| compound | symmetry | case | theory | remark | result |
|---|---|---|---|---|---|
| ordered In₀.₂Ga₀.₈Sb | R3m | pressure: 3 GPa | DFT-r2SCAN | - | lowest optical phonon frequency at Γ (imaginary shown as negative) 28.40 cm^-1 |
| Sc₆AsN₂S₃ | C2/m | - | DFT-r2SCAN | - | elastic stiffness constant C44 107 GPa; elastic stiffness constant C55 81.9 GPa; elastic stiffness constant C66 80.6 GPa; elastic stiffness constant C15 6.7 GPa; elastic stiffness constant C25 -5.1 GPa; elastic stiffness constant C35 1.0 GPa |
| sodalite-type Na₄Ga₃Ge₃O₁₂Cl | - | absolute temperature 600 K | DFT-r2SCAN | - | κ_ph 2.0 W/mK; monoisotopic lattice thermal conductivity 2.0 W/mK; lattice thermal conductivity including grain-boundary scattering (100 nm grains) 1.6 W/mK; lattice component of thermal diffusivity 0.88 mm²/s; constant-volume heat capacity 2.31 MJ/(m³ K); heat-capacity-weighted anharmonic phonon linewidth as a percentage of frequency 5.2 |
| MnFe₆Al₅ | Cmmm | -2% (001) biaxial strain | DFT-PBEsol | - | maximum distance from Mn to its first-shell neighbors 2.415 Å; out-of-plane strain ε_⊥ for the (001) orientation 2.049 % |
| Sn₉Nb₅Se₁₉ | Amm2 | spin-paired calculation | r2SCAN+rVV10 | - | enthalpy of formation -0.69 eV atom⁻¹ |
| Ir₂NiCoAl₄ | Cmmm | - | AM05 | - | enthalpy of formation -0.78 eV atom⁻¹ |
| HfNbAl₆ | P4/mmm | - | DFT-r2SCAN | - | Fermi-level density of states g(E_F) in the presence of SOC 0.22 per eV per atom; cohesive energy including spin-orbit coupling 4.69 eV atom⁻¹ |
| Pnma GeS(001) on R-3c AlF3(01-12) | - | - | r2SCAN+rVV10 | - | separation work 0.223 J/m2; minimum distance across the interface d_min 2.66 Å; dipole-induced potential shift at the interface -0.854 eV |
| Pt₂S₂SeTe | P2₁/m | - | PET-OMat-S (machine-learned potential) | doubtful: it relaxed to a cell whose proportions differ from the given one's by over 8% | enthalpy of formation -0.36 eV atom⁻¹ |
| tetrarooseveltite (bismuth(III) arsenate) | - | temperature: 300 | DFT-HSE06 | - | phonon thermal conductivity in the direction of highest conductivity at 300 K from HSE06 Boltzmann transport calculations 2.29 W/mK; orientation-averaged phonon thermal conductivity at 300 K excluding phonon-isotope scattering (BTE with the HSE06 hybrid functional) 2.02 W/mK; 4ph share of the total scattering rate of heat-carrying phonons at 300 K (HSE06 phonon BTE) 15.3 %; phonon MFP at 50% of cumulative κ_L at 300 K from the HSE06 Boltzmann transport equation 2.3 nm; κ_lat (a axis, 300 K, HSE06 BTE) 2.29 W/mK; κ_L along b at 300 K (BTE, HSE06) 2.29 W/mK |
| fluorite-type ScH2 | Fm-3m | - | DFT-r2SCAN | - | electron-phonon resistivity at 300 K 15.0 μΩ·cm |
| YScO₃ (yttrium scandate) | Ibca | - | DFT-r2SCAN | - | elastic stiffness constant C44 78.7 GPa; elastic stiffness constant C55 79.1 GPa; elastic stiffness constant C66 82.5 GPa |
| Cs₂CuAsO₄ | P2₁/m | - | DFT-HSE06 | - | computed band gap E_g 3.73 eV |
| D022 TaPd₃ | I4/mmm | - | DFT-r2SCAN | - | elastic stiffness constant C11 307 GPa; elastic stiffness constant C12 210 GPa; elastic stiffness constant C13 178 GPa; elastic stiffness constant C33 335 GPa; elastic stiffness constant C44 119 GPa; elastic stiffness constant C66 128 GPa |
| RbCrSe2 | R-3m | - | DFT-r2SCAN | - | net magnetic moment μ 0.75 μB per atom |
| Mg₃HgZn₄Se₈ | P3m1 | -1% (0001) biaxial strain | BEEF-vdW | - | strain energy per atom 1.600 meV per atom; ⟨σ_∥⟩ (tension positive) -0.933 GPa |